Simulation summary

InGaS3 (Cmc21), interstitial S by r2SCAN+rVV10 with HSE06 band edges → 0–0 transition energy for electron capture starting from charge state +1 1.76 eV, E_rel (e⁻ capture at q = +1) 0.37 eV, mean phonon energy ħω for electron capture at q = +1 33 meV, lower-bound estimate of the Huang–Rhys parameter S for electron trapping in charge state +1 11.1, classical barrier for nonradiative electron capture in the +1 charge state 1.30 eV, luminescence peak if a centre of charge +1 captures an electron radiatively 1.39 eV
Si(100) covered by Zr5Te4 by r²SCAN → interfacial energy 0.70 J/m2
R-3m RbYS2(10-14) on R-3m RbHoSe2(10-14) by r2SCAN+rVV10 with HSE06 band edges (remark: 4f levels left out) → valence band offset ΔE_v (positive if lower in RbHoSe2) -0.813 eV, conduction band offset ΔE_c (positive if lower in RbHoSe2) -0.157 eV
LiCu2BP2O8(OH)2 (C2/c) by r²SCAN → spontaneous magnetization 0.13 T